First-principles data

At the r2SCAN shifted to the HSE06 gap level, BaCdFP in P4/nmm shows an index of refraction at 589 nm for light polarized perpendicular to the c-axis of 3.01 and a n$_c$(589 nm) of 2.71. At the r2SCAN+rVV10 shifted to the HSE06 gap level, CsI$_5$Ra$_2$ in Immm shows an index of refraction along a at a wavelength of 589 nm of 1.90, an index of refraction along b at a wavelength of 589 nm of 1.93 and a n$_c$(589 nm) of 1.94. At the r2SCAN+rVV10 shifted to the HSE06 gap level, Cd$_3$In$_2$S$_6$ in R3 shows an index of refraction at 589 nm for light polarized perpendicular to the c-axis of 2.46 and a n$_c$(589 nm) of 2.50. At the r2SCAN shifted to the HSE06 gap + SOC level, BiCsSe$_2$ in R3m shows an index of refraction at 589 nm for light polarized perpendicular to the c-axis of 3.88 and a n$_c$(589 nm) of 3.39. According to r2SCAN shifted to the HSE06 gap, C$_2$LiN$_4$Y in Pbcn has an index of refraction along a at a wavelength of 589 nm of 2.42, an index of refraction along b at a wavelength of 589 nm of 1.71 and a n$_c$(589 nm) of 1.71. According to r2SCAN+rVV10 shifted to the HSE06 gap, C$_{26}$H$_{18}$N$_8$O$_6$ in P-1 has a refractive index at 589 nm in a direction 39° from the a axis of 0.69, a refractive index at 589 nm at 48° to the c axis of 2.06 and a refractive index at 589 nm at 43° to the c axis of 2.09. According to r2SCAN shifted to the HSE06 gap, ordered K$_{0.5}$Na$_{0.5}$BiTi$_2$O$_6$ in Amm2 has an index of refraction along a at a wavelength of 589 nm of 2.22, an index of refraction along b at a wavelength of 589 nm of 2.22 and a n$_c$(589 nm) of 2.25. At the r2SCAN+rVV10 shifted to the HSE06 gap level, BiSr2Cs2As in P4mm, No. 99 shows an index of refraction at 589 nm for light polarized perpendicular to the c-axis of 3.13 and a n$_c$(589 nm) of 3.27. At the r2SCAN shifted to the HSE06 gap + SOC level, H$_2$ILiS in Pmma shows an index of refraction along a at a wavelength of 589 nm of 1.83, an index of refraction along b at a wavelength of 589 nm of 1.96 and a n$_c$(589 nm) of 2.05. According to r2SCAN shifted to the HSE06 gap + SOC, Rb$_3$Te$_4$Tl in Immm has an index of refraction along a at a wavelength of 589 nm of 1.93, an index of refraction along b at a wavelength of 589 nm of 3.93 and a n$_c$(589 nm) of 2.24. According to r2SCAN+rVV10 shifted to the HSE06 gap, Ca$_2$CuLaSe$_4$ in Cmcm has an index of refraction along a at a wavelength of 589 nm of 2.85, an index of refraction along b at a wavelength of 589 nm of 2.83 and a n$_c$(589 nm) of 2.70. At the r2SCAN meta-GGA level, PdPt$_3$Si$_8$ in Pm-3m (remark: doubtful) shows a refractive index at 589 nm of 3.431 and a refractive index at 193 nm of 2.243. According to r2SCAN+rVV10 shifted to the HSE06 gap, Rb2PrTmS4 in P2/m has a RI (λ = 589 nm, ⊥ ab plane) of 2.18, an index of refraction along b at a wavelength of 589 nm of 2.30 and an index of refraction along a at a wavelength of 589 nm of 2.31. At the r2SCAN+rVV10 shifted to the HSE06 gap level, CsK3Cu2As2 in Pm shows a refractive index at 589 nm in a direction 30° from the a axis of 2.54, a refractive index at 589 nm at 47° to the c axis of 2.99 and an index of refraction along b at a wavelength of 589 nm of 3.54. According to r2SCAN+rVV10 shifted to the HSE06 gap, Cl$_6$CsLaTl$_2$ in R3 has an index of refraction at 589 nm for light polarized perpendicular to the c-axis of 1.82 and a n$_c$(589 nm) of 1.79. According to r2SCAN+rVV10 shifted to the HSE06 gap, RbKAuP in P21/m has a refractive index at 589 nm in a direction 35° from the a axis of 2.51, a refractive index at 589 nm at 51° to the c axis of 3.24 and an index of refraction along b at a wavelength of 589 nm of 3.53.